Zr₅Ge₃O (P-31m), Zr-site Pb (8-fold site), 1 in 30; GGA-PBEsol; substitution energy E_sub 3.65 eV
Cd₃ZnSe₃Te (R3m), Te-site As, 1 in 4; PET-MAD-S 1.6 (machine-learned potential); substitution energy E_sub 1.16 eV